[r2SCAN+rVV10] Cs2Li2SiSe4 (No. 2): mean atomic volume = 29.2 Å³/atom
[r2SCAN+U+rVV10] CoMoOF5 (No. 1): mean atomic volume = 12.7 Å³/atom
[mBEEF] TiCoNi2 (No. 123): mean atomic volume = 11.3 Å³/atom
[r2SCAN+rVV10] K2CuHCl6 (No. 14): mean atomic volume = 24.3 Å³/atom